Simulation summary

Task: estimate the Meep, on r2SCAN result for SrPt3O4 [Pm-3n].
Answer: wire-grid polarizer extinction ratio at 365 nm 20.0 dB and wire-grid polarizer transmittance at 365 nm 66 %

Task: estimate the Meep, on PBEsol result for YIr₂P [I4₁/amd] (gap: HSE06, wavelength: 365, period: 100, width: 30, height: 150).
Answer: wire-grid polarizer extinction ratio at 365 nm 28.7 dB and wire-grid polarizer transmittance at 365 nm 65 %

Q: What does Meep, on PBEsol give for PrSbTe [P4/nmm] (gap: HSE06, wavelength: 365, period: 100, width: 30, height: 150)?
A: The wire-grid polarizer extinction ratio at 365 nm is 33.8 dB and the wire-grid polarizer transmittance at 365 nm is 64 %.